Computed values

According to r2SCAN, CaMg4Zn4P6 in P-3m1 has an E_form of -0.71 eV per atom.
At the HSE06 level, NiAg₄Cu₂ in #139 shows an E_form of 0.23 eV per atom.
At the HSE06 level, Ir₃PtRh₄ in #166 shows an E_form of 0.01 eV per atom.
According to r2SCAN, BaCo₆As₄ in #139 has an E_form of -0.26 eV per atom.
According to r2SCAN, MoNi₄P in #6 has an E_form of -0.28 eV per atom.
At the r²SCAN+rVV10 level, Na₃TcCl₇ in #8 shows an E_form of -1.60 eV per atom.
According to r2SCAN, Mg₃PdAl₃Si₂ in #189 has an E_form of -0.33 eV per atom.
At the r²SCAN+U level, ZnCoPuO6 in P-31c shows an E_form of -1.74 eV per atom.
At the HSE06 level, Rb2Bi3Sc2TiOs3O18 in P3 shows an E_form of -1.73 eV per atom.
At the r2SCAN level, SrPd₆As₂ in #123 shows an E_form of -0.50 eV per atom.
At the r²SCAN+rVV10 level, GeNTe in #8 shows an E_form of 0.03 eV per atom.
At the HSE06 level, AgCdBi in #12 shows an E_form of 0.03 eV per atom.
At the r2SCAN level, VAg₃Au₁₂ in #123 shows an E_form of -0.05 eV per atom.
According to r²SCAN+rVV10, CaLaBiTe in R3m has an E_form of -1.55 eV per atom.
At the HSE06+D3 level, TaWReSe₆ in #1 shows an E_form of -0.75 eV per atom.
At the HSE06 level, ZnInPS in #160 shows an E_form of -0.59 eV per atom.
According to r2SCAN, Sc₂AgIn in #225 has an E_form of -0.43 eV per atom.
According to r²SCAN+rVV10, NbRhP in #62 has an E_form of -0.99 eV per atom.
According to HSE06+D3, KDyTe₂ in #166 has an E_form of -1.63 eV per atom.
According to rVV10, Ba₂SnTe₃ in #164 (remark: doubtful: it includes the strain energy of another functional's geometry) has an E_form of -1.28 eV per atom.
In experiments on MoO2 (P42/mnm), the formation enthalpy is -130 kcal/mol (tetragonal, TiO2 type, 298 K). At the r²SCAN+U level, rutile MoO₂ shows an E_form of -2.05 eV per atom.
According to r2SCAN, MgZr₄O₉ in #12 has an E_form of -3.57 eV per atom.
According to r2SCAN, Co₃Se₂S₂ in #12 has an E_form of -0.39 eV per atom.
At the r2SCAN level, BaLu2Si3O10 in P21/m shows an E_form of -3.43 eV per atom.